First-principles data

| compound | symmetry | system | functional | remark | result |
|---|---|---|---|---|---|
| TaMn2B4 | No. 71 | - | r²SCAN | - | magnitude of the Mn spin magnetic moment with spin-orbit coupling 2.34 μ_B; net spin moment with SOC 4.63 μB per formula unit |
| TaVGaC | P-3m1 | - | r²SCAN | - | V quadrupolar coupling magnitude 0.541 MHz; highest-frequency V NQR line 0.116 MHz; principal component of the electric field gradient at the gallium site -12.8 ×10²¹ V/m²; ηQ(Ga) 0.00; Ga quadrupolar coupling magnitude 53.1 MHz; highest-frequency Ga NQR line 26.5 MHz |
| La2Ag6In | P-3m1 | - | r²SCAN | - | average Bader charge of La 1.51 e; average Bader charge of Ag -0.48 e; average Bader charge of In -0.16 e |
| BiInV2O8 | P-3m1 | - | r²SCAN | - | In quadrupolar coupling magnitude 151 MHz; highest-frequency In NQR line 25.1 MHz; principal component of the electric field gradient at the vanadium site 1.23 ×10²¹ V/m²; ηQ(V) 0.00; V quadrupolar coupling magnitude 1.55 MHz; highest-frequency V NQR line 0.332 MHz |
| Sc3AlO6 | No. 148 | CB electrons | HSE06 + spin-orbit coupling | - | highest power factor normalised by the relaxation time at 300 K 11 ×10¹⁰ W/(m K² s); highest power factor normalised by the relaxation time at 600 K 25 ×10¹⁰ W/(m K² s); highest power factor normalised by the relaxation time at 900 K 31 ×10¹⁰ W/(m K² s) |
| zircon-type YbVO4 | - | - | r²SCAN+D3 | - | ΔEf -3.09 eV per atom |
| CoNi | No. 221 | - | MEAM (force field) | - | volume 11.0 Å³ per atom |
| LaY3O6 | C2 | interstitial O | r²SCAN with HSE06 band edges | further charges may be stable | ZPL position for electron capture by a center of charge 0 3.29 eV; relaxation energy E_rel (electron capture, initial charge 0) 3.52 eV |
| Pb2MgWO6 | Fm-3m | - | HSE | - | calculated direct band gap 3.83 eV; calculated Eg (with SOC) 3.42 eV; calculated direct gap Eg,dir with spin-orbit coupling included 3.42 eV |
| Ba3Gd2MoO9 | No. 15 | - | r²SCAN | - | average Bader charge of Ba 1.58 e; average Bader charge of Gd 2.09 e; average Bader charge of Mo 2.87 e; average Bader charge of O -1.31 e |
| fcc Rh (110)/cubic AlP (110) interface | - | - | r²SCAN+rVV10 | this method failed a lab check: work of separation | interfacial work of separation 3.59 J m⁻² |
| Pb9TiO11 | No. 75 | - | r²SCAN+rVV10 | - | elastic shear modulus 20 GPa; Young's modulus E 49 GPa |
| interface between ErSi and Si (110), with Sb segregated at the interface | - | - | r²SCAN | - | interfacial energy 0.99 J m⁻² |
| Sn2Sb2Te3S2 | No. 8 | (100) in-plane biaxial strain of -4.5%, no out-of-plane cell relaxation | LDA | - | strain energy 49.45 meV/atom; half-trace of the in-plane stress tensor (compression negative) -6.416 GPa |
| FeRuP | No. 62 | - | r²SCAN | - | DOS at EF 0.51 per eV per atom |
| ordered Mg0.25Cd0.25Zn0.5S | No. 82 | carriers: electrons | a thermal average over PBEsol's bands (fitted to HSE06's) | - | conduction-band conductivity mass m*σ based on HSE06 band energies 0.226 mₑ |
| TaON | No. 109 | temperature: 600 K | r²SCAN | - | frequency ω at which the normalized cumulative κL reaches 50% 62 1/cm; frequency ω at which the normalized cumulative κL reaches 90% 243 1/cm |
| Ni2MnGa | No. 12 | - | r²SCAN | - | Ni-3d N(EF) per eV per Ni atom 0.30; Mn-3d N(EF) per eV per Mn atom 0.26; Ga-4s N(EF) per eV per Ga atom 0.040; Ga-4p N(EF) per eV per Ga atom 0.26 |
| ordered In0.2Al0.8P0.6Sb0.4 | No. 160 | (11-20) face, 4.1 Å thick film | WC | doubtful: it includes the strain energy of another functional's geometry | γ_surf 0.59 J m⁻² |
| CuInGeSe4 | No. 82 | Sn_In | r²SCAN+rVV10 with HSE06 band edges | - | transition level ε(+/0) measured from the VBM 1.28 eV; transition level ε(+/0) measured down from the CBM 0.46 eV; transition level ε(0/-) measured from the VBM 1.45 eV; transition level ε(0/-) measured down from the CBM 0.28 eV |
| Li2HgSnSeTe3 | No. 8 | +0.8% [010] uniaxial strain | PET-OMat-S (machine-learned potential) | - | lowest zone-centre optic mode frequency (negative when imaginary) 31.75 1/cm |
| Mg2FeV3O11 | No. 2 | - | r²SCAN+U | - | ∂Eg/∂p -11.0 meV/GPa; calculated band-gap deformation potential dE_g/d ln V 1.36 eV; calculated volume deformation potential of the minimum direct band gap 0.94 eV; fractional change in magnetic moment per fractional change in volume 0.05; bulk modulus (K) 124 GPa |
| MnFeSe2I | I-42d | - | r²SCAN+rVV10 | - | net magnetic moment μ 0.00 μ_B/atom |
| Ti3W3Ge2Si | No. 189 | - | MACE-MPA-0 (machine-learned potential) | - | volume 15.5 Å³ per atom |